| compound | symmetry | theory | result |
|---|---|---|---|
| La4PdSe2S | P2/m | r²SCAN+rVV10 | 46 component of the elastic stiffness tensor in Voigt notation 11.8 GPa |
| YMg2Ti3S8 | R-3m | r2SCAN | 11 component of the elastic stiffness tensor in Voigt notation 111 GPa; 12 component of the elastic stiffness tensor in Voigt notation 49.7 GPa; 13 component of the elastic stiffness tensor in Voigt notation 53.3 GPa; 33 component of the elastic stiffness tensor in Voigt notation 145 GPa; 44 component of the elastic stiffness tensor in Voigt notation 26.1 GPa; 14 component of the elastic stiffness tensor in Voigt notation 8.8 GPa |